| Formula | Space group | Functional | Result |
|---|---|---|---|
| Fe3Rh12Ga intermetallic | No. 123 | r²SCAN | local magnetic moment on Ga -0.03 Bohr magnetons |
| BaLa8CoSi6O26 | P1 | r2SCAN+U | local magnetic moment on Co 2.69 Bohr magnetons |
| Rb4NiSbCl12 | Cmmm | r2SCAN+U+rVV10 | local magnetic moment on Ni 1.20 Bohr magnetons |
| HfMnCo | Imma | r²SCAN | local magnetic moment on Hf -0.48 Bohr magnetons; local magnetic moment on Mn 2.96 Bohr magnetons; local magnetic moment on Co 1.56 Bohr magnetons |
| K4AgU3S8 | R-3m | r2SCAN+rVV10 | local magnetic moment on U 2.15 Bohr magnetons |
| FrYbCoSe3 (francium ytterbium cobalt selenide) | No. 63 | r2SCAN+rVV10 | local magnetic moment on Yb 0.60 Bohr magnetons |
| TiVMnCo intermetallic | No. 216 | r²SCAN | local magnetic moment on Ti -0.08 Bohr magnetons; local magnetic moment on V 0.39 Bohr magnetons; local magnetic moment on Mn -0.33 Bohr magnetons; local magnetic moment on Co 1.25 Bohr magnetons |
| CmTeCl | No. 129 | r2SCAN+rVV10 | Cm magnetic moment 6.80 Bohr magnetons; local magnetic moment on Te -0.05 Bohr magnetons |
| AgCuF3 (silver copper fluoride) | No. 127 | r²SCAN | local magnetic moment on Cu 0.77 Bohr magnetons |
| Mn3Si (manganese silicide) | No. 225 | r²SCAN | local magnetic moment on Si 0.07 Bohr magnetons |
| Nb4FeNi intermetallic | No. 124 | r²SCAN | local magnetic moment on Nb -0.11 Bohr magnetons; local magnetic moment on Fe 1.78 Bohr magnetons; local magnetic moment on Ni -0.12 Bohr magnetons |
| MnNbS4 (manganese niobium sulfide) | No. 10 | r2SCAN+rVV10 | local magnetic moment on Mn 3.39 Bohr magnetons; local magnetic moment on Nb 0.22 Bohr magnetons |
| Fr2RbYbF6 (francium rubidium ytterbium fluoride) | No. 225 | r²SCAN | local magnetic moment on Yb 0.96 Bohr magnetons |
| Cr2CoIr5 | Amm2 | r²SCAN | local magnetic moment on Co -1.94 Bohr magnetons |
| Cs2Hg2UCl6 (cesium mercury uranium chloride) | No. 12 | r2SCAN+rVV10 | local magnetic moment on U 1.89 Bohr magnetons |
| NaPdF6 | R-3 | r²SCAN | local magnetic moment on Pd 0.36 Bohr magnetons; local magnetic moment on F 0.09 Bohr magnetons |
| Y2Ru3Al | P63/mmc | r²SCAN | local magnetic moment on Y -0.11 Bohr magnetons; local magnetic moment on Ru 0.86 Bohr magnetons; local magnetic moment on Al -0.03 Bohr magnetons |
| Cs4VTe4 (cesium vanadium telluride) | No. 137 | r2SCAN+rVV10 | local magnetic moment on V 1.20 Bohr magnetons; local magnetic moment on Te -0.04 Bohr magnetons |
| BaAg4Cu3F12 | Im-3 | r2SCAN+U | local magnetic moment on Cu 0.75 Bohr magnetons; local magnetic moment on F 0.06 Bohr magnetons |
| Cs2OsCl6 (cesium osmium chloride) | No. 225 | r2SCAN+rVV10 | local magnetic moment on Os 1.21 Bohr magnetons; local magnetic moment on Cl 0.05 Bohr magnetons |
| Ni3AuC (nickel gold carbide) | No. 221 | r²SCAN | local magnetic moment on Ni 0.27 Bohr magnetons; local magnetic moment on C 0.06 Bohr magnetons |
| Cr4TiSe8 (chromium titanium selenide) | No. 164 | r²SCAN | local magnetic moment on Ti 0.10 Bohr magnetons |
| Sc2HgTl intermetallic | No. 225 | r²SCAN | local magnetic moment on Sc 0.30 Bohr magnetons |
| Cs3Pu4Cl12 (cesium plutonium chloride) | No. 204 | r2SCAN+U | local magnetic moment on Pu 5.32 Bohr magnetons |
| CsPbMn2Cl8 (cesium lead manganese chloride) | No. 147 | r2SCAN+U+rVV10 | local magnetic moment on Pb -0.12 Bohr magnetons; local magnetic moment on Mn 4.18 Bohr magnetons |
| Pd2CrSe6 (palladium chromium selenide) | No. 12 | r2SCAN+rVV10 | local magnetic moment on Cr 2.80 Bohr magnetons |
| Co2FeF6 (cobalt iron fluoride) | No. 12 | r2SCAN+U | local magnetic moment on Co 2.63 Bohr magnetons; local magnetic moment on Fe -3.48 Bohr magnetons |
| CaMg30CoO32 | P4/mmm | r2SCAN+U | local magnetic moment on Co 2.61 Bohr magnetons |
| MnCrI4 (manganese chromium iodide) | No. 12 | r2SCAN+U+rVV10 | local magnetic moment on Mn 4.58 Bohr magnetons; local magnetic moment on Cr -3.73 Bohr magnetons |
| ZrFe4B2 (zirconium iron boride) | No. 136 | r²SCAN | local magnetic moment on Zr -0.22 Bohr magnetons; local magnetic moment on Fe 2.32 Bohr magnetons; local magnetic moment on B -0.13 Bohr magnetons |
| Mn2As (manganese arsenide) | No. 62 | r²SCAN | local magnetic moment on As 0.04 Bohr magnetons |
| Ni2Rh4Pt3 intermetallic | No. 12 | r²SCAN | local magnetic moment on Ni 1.07 Bohr magnetons |